First-principles data

SnMn2S4 in #65, at 300 kelvin | r2SCAN | κ_ph ∥ a: 2.1 W m⁻¹ K⁻¹ | lattice contribution to the b-axis thermal conductivity: 2.2 W m⁻¹ K⁻¹ | c-axis lattice thermal conductivity: 3.8 W m⁻¹ K⁻¹
Mn3Cd2O8 in #12, at 600 kelvin | r²SCAN+U | κ_ph ∥ a: 4.2 W m⁻¹ K⁻¹ | lattice contribution to the b-axis thermal conductivity: 5.1 W m⁻¹ K⁻¹ | c-axis lattice thermal conductivity: 6.1 W m⁻¹ K⁻¹